DFT results

Formula  Symmetry  Functional  Remark  Result
FeAs2O6  P-31m  HSE06  without scattering by spins  κ_lat (a axis, 300 K, HSE06 BTE) 21.83 W/(m·K); κ_lat along the b axis at 300 K from the phonon Boltzmann equation in HSE06 20.74 W/(m·K); lattice thermal conductivity along the c axis at 300 K (BTE, HSE06) 8.07 W/(m·K); mean phonon thermal conductivity κph at 300 K for isotopically pure material (Boltzmann transport, HSE06) 16.93 W/(m·K); highest principal lattice thermal conductivity at 300 K from the Peierls–Boltzmann equation with the HSE06 hybrid functional 21.83 W/(m·K)
BiMg2GaN4  Pmn21  HSE06  -  κ_lat (a axis, 300 K, HSE06 BTE) 56.00 W/(m·K); κ_lat along the b axis at 300 K from the phonon Boltzmann equation in HSE06 40.95 W/(m·K); lattice thermal conductivity along the c axis at 300 K (BTE, HSE06) 50.09 W/(m·K); HSE06 BTE mean free path Λ50 at 50% thermal conductivity accumulation at 300 K 663.5 nm; mean phonon thermal conductivity κph at 300 K for isotopically pure material (Boltzmann transport, HSE06) 50.20 W/(m·K); relative contribution of four-phonon processes to the scattering of heat-carrying modes at 300 K, from the Boltzmann transport equation with HSE06 2.8 %
Ti3SnO8  P2  HSE06  -  κ_lat (a axis, 300 K, HSE06 BTE) 7.88 W/(m·K); κ_lat along the b axis at 300 K from the phonon Boltzmann equation in HSE06 5.37 W/(m·K); lattice thermal conductivity along the c axis at 300 K (BTE, HSE06) 9.05 W/(m·K); HSE06 BTE mean free path Λ50 at 50% thermal conductivity accumulation at 300 K 38.2 nm; mean phonon thermal conductivity κph at 300 K for isotopically pure material (Boltzmann transport, HSE06) 7.48 W/(m·K); relative contribution of four-phonon processes to the scattering of heat-carrying modes at 300 K, from the Boltzmann transport equation with HSE06 5.0 %